Calculated properties

B2 PdAl (#221) by r²SCAN => volume of the conventional unit cell (2 atoms) 28.62 Å³
face-centered cubic platinum by MACE-MPA-0 (machine-learned potential) => unit-cell volume (4 atoms) 62.88 Å³
CaCoIn4 (Pmma) by r²SCAN => unit cell volume (12 atoms) 266.6 Å³, volume per atom 22.22 Å³
ordered Zr0.5Ti0.5N (#141) by PET-OMAD-S (machine-learned potential) => unit cell volume (16 atoms) 169.8 Å³
Co1 Ni3 (#139) by r²SCAN => unit cell volume (8 atoms) 84.40 Å³
B2 Ca3 H9 Sb1 (#4) by r²SCAN => unit cell volume (Z = 2) 399.3 Å³
Al4 Pt1 Si1 (#123) by SCAN+rVV10 => unit cell volume (6 atoms) 102.8 Å³
La2 Ni1 O6 Ti1 (#123) by PBEsol => volume of the unit cell 115.2 Å³, number of atoms in the cell 10
Cl6 In1 K1 Na1 Rb1 (#216) by r²SCAN => unit-cell volume (40 atoms) 1123 Å³
Ru1 Ta1 (#123) by PBEsol => conventional cell volume 31.01 Å³, number of formula units Z 1
Cu1 Si1 Sm1 (#194) by r²SCAN => unit cell volume 117.4 Å³, number of atoms in the cell 6, volume per atom 19.56 Å³
vanadium monoxide (#189) by PBEsol (remark: doubtful) => unit-cell volume 56.68 Å³, number of atoms in the cell 6
La2Pt2O3N (Fmmm) by r²SCAN => cell volume V (Z = 4) 467.1 Å³, volume per atom 14.60 Å³
B2 La1 Ru1 Zn1 (#119) by PET-OMat-S (machine-learned potential) => volume of the unit cell (Z = 2) 151.3 Å³
Sn2TiN2O (I4/mmm) by SevenNet-l3i5 (machine-learned potential) => volume of the conventional unit cell 165.0 Å³, number of atoms in the cell 12, volume per atom 13.75 Å³
LiCrBr4 (P2/m) by r²SCAN+rVV10 => cell volume V 145.9 Å³, number of formula units Z 1, volume per atom 24.32 Å³
Ba1 O1 S2 Ti1 (#123) by r²SCAN => volume of the unit cell (Z = 1) 96.28 Å³
In8Se3S (Cm) by PBEsol => conventional cell volume 609.8 Å³, number of atoms in the cell 24
Pt1 Se6 Sn1 Zr1 (#156) by rev-vdW-DF2 => unit cell volume 216.2 Å³, number of atoms in the cell 9
In1 Te3 (#129) by r²SCAN+rVV10 => conventional cell volume (8 atoms) 249.6 Å³
PrMg5Hg2 (Immm) by r²SCAN => cell volume 382.7 Å³, number of atoms in the cell 16
Ga1 Ir4 Mn2 Zn1 (#166) by r²SCAN => volume of the conventional unit cell (hexagonal axes) 329.5 Å³, number of formula units Z 3
Ge1 O8 Si1 Sn2 (#47) by rigid-ion Morse (force field) => cell volume 125.3 Å³, number of formula units Z 1
Ga5 La1 Ni1 (#123) by PBEsol => volume of the conventional unit cell (Z = 1) 127.7 Å³
Al2 Ru8 Ta1 Zr5 (#10) by PET-OMat-S (machine-learned potential) => cell volume V (16 atoms) 261.6 Å³
SnGe3Se2S2 (Pm) by rev-vdW-DF2 => unit-cell volume 184.1 Å³, number of formula units Z 1
La4Mg3 (I4/mmm) by r²SCAN => volume of the conventional unit cell (Z = 2) 446.5 Å³
Fe7Ir (Im-3m) by r²SCAN => unit cell volume (16 atoms) 195.7 Å³
Cu1 Ir1 Ti4 (#123) by PBEsol => volume of the conventional unit cell 89.92 Å³, number of formula units Z 1, volume per atom 14.99 Å³
Al1 Li2 Pd1 (#216) by LDA => unit-cell volume 213.5 Å³, number of atoms in the cell 16
C39 Ti24 W32 (#160) by r²SCAN => cell volume (hexagonal axes) 3218 Å³, number of atoms in the cell 285
dysprosium sulfide fluoride (#62) by PBE => unit-cell volume 203.9 Å³, number of atoms in the cell 12